ZnGaAlS4 (I-4) / HSE06 hybrid DFT / net magnetic moment: 0.0 μB/atom
GdBi2AuO6 (P2/m) / r2SCAN meta-GGA / nearest neighbours (Au–O): 2.00 Å / nearest neighbours (Bi–O): 2.22 Å / nearest neighbours (Gd–O): 2.42 Å
Ba2Zn5Ga3 (Amm2) / r2SCAN meta-GGA / bulk modulus: 52 GPa
RbCd2Cl5 (Cmcm) / r²SCAN+rVV10 / density: 3.88 g/cm³ / energy above competing phases: 15 meV/atom / cohesive energy: 2.92 eV/atom
Mn3Cu3Se8 (R-3m), spins 120° order / WC / net magnetic moment: 0.0 μB/atom
Mn3Fe (I4/mmm) / r2SCAN meta-GGA / formation energy: 0.1 eV/atom
PdRhSe4 (P2/m) / r²SCAN+rVV10 / elastic constant (C44): 36.7 GPa / elastic constant (C55): 12.7 GPa / elastic constant (C66): 26.0 GPa / elastic constant (C15): 1.7 GPa / elastic constant (C25): -1.9 GPa / elastic constant (C35): 15.0 GPa
Ag2AuIn (P4/mmm) / PET-OMAD-S (machine-learned potential) / bulk modulus: 100 GPa